First-principles data

Compound; Space group; Theory; Remark; Result
rhombohedral CB4Cl6O; No. 160; MACE-MPA-0+D3(BJ) (machine-learned potential); doubtful: it relaxed to a cell whose proportions differ from the given one's by over 8%; "unit cell volume (hexagonal axes) 783.7 Å³; number of formula units Z 3"
orthorhombic Ni4Ag; No. 71; SevenNet-l3i5 (machine-learned potential); doubtful: it relaxed to a cell whose proportions differ from the given one's by over 8%; "unit cell volume (10 atoms) 124.6 Å³; volume per atom 12.46 Å³"
orthorhombic Ag5S; No. 65; r2SCAN; -; unit cell volume (Z = 2) 208.9 Å³
tetragonal MnN; No. 87; PBEsol; -; unit cell volume (16 atoms) 165.4 Å³
β-Si3N4; -; PET-MAD-S 1.6 (machine-learned potential); -; "unit cell volume 145.5 Å³; number of atoms in the cell 14"
SbFeO2S; Pmm2; rev-vdW-DF2; -; unit cell volume (5 atoms) 75.20 Å³
tetragonal LaBiAl2O6; No. 123; LDA; -; unit cell volume (10 atoms) 103.7 Å³
tetragonal CuBe2GaSe4; No. 82; r2SCAN; -; "unit cell volume 309.1 Å³; number of atoms in the cell 16"